Formula; Symmetry; System; Method; Remark; Result
Ga4AsP3; P-43m; Ga vacancy; r2SCAN with HSE06 band edges; further charges may be stable; PL band width W(300 K) for hole capture by the -3 state 0.23 eV
h-BN; -; W dopant on a B site (WB); hybrid DFT (HSE06); -; PL band width W(300 K) for hole capture by the 0 state 0.66 eV
BaHgSe2; Pmc2_1, No. 26; interstitial Se (Se_i); r2SCAN+rVV10 with HSE06 band edges; further charges may be stable; PL FWHM (300 K, electron capture, initial charge +1) 0.31 eV
3C-SiC; -; Ni interstitial (Ni_i); r2SCAN with HSE06 band edges; further charges may be stable; PL FWHM (300 K, electron capture, initial charge +1) 0.34 eV